Computed values

We ran r2SCAN+rVV10 on a-Ge0.14Te0.76Se0.1 (remark: a learned potential made the glass) and found that its mass density is 5.393 g/cm³, its E is 18.188 GPa, its mean coordination number is 2.403, its average bond length is 2.698 angstrom and its energy of formation ΔE_f is 0.060 eV atom⁻¹. We ran r²SCAN on ZrMnGe (Pnma) and found that its ρ is 7.10 g/cm³, its formation energy with respect to competing phases is 6 meV per atom, its cohesive energy E_c is 4.97 eV atom⁻¹ and its DOS at the Fermi level is 0.26 per eV per atom. We ran r2SCAN+rVV10 on a-B0.38Al0.32Si0.3O1.65 (remark: a learned potential made the glass) and found that its mass density is 2.237 g/cm³, its E is 56.040 GPa, its avg. CN of cations is 3.709, its average bond length is 1.606 angstrom and its energy of formation ΔE_f is -2.845 eV atom⁻¹. When InSiSe3 (R-3) is calculated with r2SCAN+rVV10, the ρ is 5.05 g/cm³, the formation energy with respect to competing phases is -53 meV per atom and the cohesive energy E_c is 3.73 eV atom⁻¹. When Ba3SrAu8Al4Sn4 (I4mm) is calculated with r²SCAN, the ρ is 9.162 g/cm³, the average distance from each atom to its closest neighbor is 2.823 angstrom, the avg. distance from Ba to its 17 NNs is 3.604 angstrom and the avg. distance from Sr to its 17 NNs is 3.575 angstrom. We ran r2SCAN+rVV10 on amorphous Ti51Si35Ta14 oxide (remark: a learned potential made the glass) and found that its mass density is 3.73 g/cm³. We ran r2SCAN+rVV10 on PbSnTeSe (R3m, #160) and found that its ρ is 7.29 g/cm³, its formation energy with respect to competing phases is 26 meV per atom and its cohesive energy E_c is 3.40 eV atom⁻¹. When MnNi12Sb3 (manganese nickel antimonide) (P4/mmm, #123) is calculated with r²SCAN, the ρ is 9.53 g/cm³, the formation energy with respect to competing phases is 28 meV per atom, the cohesive energy E_c is 4.29 eV atom⁻¹ and the DOS at the Fermi level is 0.60 per eV per atom. When a-Si0.84Ca0.16O1.84 is calculated with r2SCAN+rVV10 (remark: a learned potential made the glass), the mass density is 2.343 g/cm³, the E is 61.952 GPa, the avg. CN of cations is 4.193, the average bond length is 1.765 angstrom and the energy of formation ΔE_f is -3.028 eV atom⁻¹. We ran r2SCAN+rVV10 on a-Sb0.4Se0.55S0.05 (remark: a learned potential made the glass) and found that its mass density is 5.11 g/cm³. We ran r²SCAN on intermetallic LaMg2Zn2 (I4/mmm, #139) (remark: elastically unstable) and found that its ρ is 4.60 g/cm³. When Th2BeB10 (Pbam) is calculated with r²SCAN, the ρ is 7.45 g/cm³, the formation energy with respect to competing phases is -50 meV per atom, the cohesive energy E_c is 6.53 eV atom⁻¹ and the DOS at the Fermi level is 0.15 per eV per atom. We ran r²SCAN on CaY3O2N2 (C2/m) and found that its ρ is 5.35 g/cm³, its cohesive energy E_c is 6.29 eV atom⁻¹ and its DOS at the Fermi level is 0.163 per eV per atom. When amorphous Hf51Al49 oxynitride with 12% N is calculated with r2SCAN+rVV10 (remark: a learned potential made the glass), the mass density is 7.14 g/cm³. When intermetallic IrAgCu2Al4 (Cmm2, #35) is calculated with r²SCAN, the ρ is 7.962 g/cm³, the average distance from each atom to its closest neighbor is 2.582 angstrom, the lattice parameter a is 5.382 angstrom, the lattice constant b is 7.801 angstrom, the c-axis lattice parameter is 5.316 angstrom and the ⟨d_NN⟩ (Ag site, 14-fold coordination) is 2.838 angstrom. We ran r2SCAN+U on CuFeCrO3 (copper iron chromium oxide) (Cmcm, #63) and found that its ρ is 6.12 g/cm³, its formation energy with respect to competing phases is 329 meV per atom and its DOS at the Fermi level is 0.18 per eV per atom. We ran r²SCAN on Sc2Co3Si5 (scandium cobalt silicide) (C2/c, #15) and found that its ρ is 4.99 g/cm³, its formation energy with respect to competing phases is -3 meV per atom, its cohesive energy E_c is 5.24 eV atom⁻¹ and its DOS at the Fermi level is 0.28 per eV per atom. When stannite-type Cu2ZnSiTe4 is calculated with r²SCAN, the ρ is 5.71 g/cm³, the formation energy with respect to competing phases is 12 meV per atom and the cohesive energy E_c is 3.10 eV atom⁻¹. When it is measured, the density is 5.77 g/cm³ (stannite, 300 K, X-ray). We ran r2SCAN+rVV10 on a-Ge0.48Te0.15Se0.37 (remark: a learned potential made the glass) and found that its mass density is 5.020 g/cm³, its E is 29.320 GPa, its mean coordination number is 3.000, its average bond length is 2.560 angstrom and its energy of formation ΔE_f is -0.072 eV atom⁻¹. We ran r²SCAN on La4Zn5P (lanthanum zinc phosphide) (Immm, #71) and found that its ρ is 6.13 g/cm³, its formation energy with respect to competing phases is 100 meV per atom, its cohesive energy E_c is 3.22 eV atom⁻¹ and its DOS at the Fermi level is 0.62 per eV per atom. When Sn4O7 (tin oxide) (P2/m, #10) is calculated with r²SCAN, the ρ is 6.59 g/cm³, the formation energy with respect to competing phases is 28 meV per atom and the cohesive energy E_c is 4.75 eV atom⁻¹. When intermetallic IrPd12Pt12Cu7 (Pm-3m, #221) is calculated with r²SCAN, the ρ is 15.41 g/cm³, the formation energy with respect to competing phases is 25 meV per atom and the DOS at the Fermi level is 1.00 per eV per atom. We ran r2SCAN+rVV10 on AgBi2SbO6 (P-1) and found that its ρ is 8.41 g/cm³, its formation energy with respect to competing phases is 17 meV per atom and its cohesive energy E_c is 4.12 eV atom⁻¹. We ran r2SCAN+rVV10 on 6H-BaTcO3 (P63/mmc) and found that its ρ is 7.02 g/cm³, its formation energy with respect to competing phases is -73 meV per atom and its cohesive energy E_c is 5.97 eV atom⁻¹. When SbTe5 (P2/m, #10) is calculated with r2SCAN+rVV10, the ρ is 6.64 g/cm³, the formation energy with respect to competing phases is 67 meV per atom, the cohesive energy E_c is 2.54 eV atom⁻¹ and the DOS at the Fermi level is 0.464 per eV per atom. We ran r²SCAN on Ag2Zn3O4 (silver zinc oxide) (P3m1, #156) and found that its ρ is 6.68 g/cm³, its formation energy with respect to competing phases is 97 meV per atom, its cohesive energy E_c is 3.43 eV atom⁻¹ and its DOS at the Fermi level is 0.28 per eV per atom. We ran r²SCAN on Ni6TiSi4 (nickel titanium silicide) (P-6m2, #187) and found that its ρ is 6.595 g/cm³, its average distance from each atom to its closest neighbor is 2.280 angstrom, its lattice parameter a is 6.529 angstrom, its c-axis lattice parameter is 3.495 angstrom and its avg. distance from Si to its 6 NNs is 2.298 angstrom. When a-Bi0.61Te0.39O1.695 is calculated with r2SCAN+rVV10 (remark: a learned potential made the glass), the mass density is 7.395 g/cm³, the E is 42.7 GPa, the avg. CN of cations is 4.90, the average bond length is 2.221 angstrom and the energy of formation ΔE_f is -1.25 eV atom⁻¹. When Cu2Se (copper selenide) (Pn-3m, #224) is calculated with HSE06, the ρ is 4.745 g/cm³, the average distance from each atom to its closest neighbor is 2.271 angstrom, the lattice parameter a is 5.244 angstrom and the ⟨d_NN⟩ (Se site, 4-fold coordination) is 2.271 angstrom. When Cu2Se (cubic C1, Fm-3m) is measured, the density is 6.84 g/cm³. When amorphous hafnium zirconium aluminum barium oxynitride (Zr/(Hf+Zr+Al+Ba) = 0.26, Al/(Hf+Zr+Al+Ba) = 0.13, Ba/(Hf+Zr+Al+Ba) = 0.08, N/(N+O) = 0.28) is calculated with r2SCAN+rVV10 (remark: a learned potential made the glass), the mass density is 7.47 g/cm³. We ran r²SCAN on La6CoIn2C (lanthanum cobalt indium carbide) (R-3, #148) and found that its ρ is 6.34 g/cm³. We ran r²SCAN on intermetallic PtBe (P2_13, #198) and found that its ρ is 14.34 g/cm³, its cohesive energy E_c is 5.39 eV atom⁻¹ and its DOS at the Fermi level is 0.281 per eV per atom.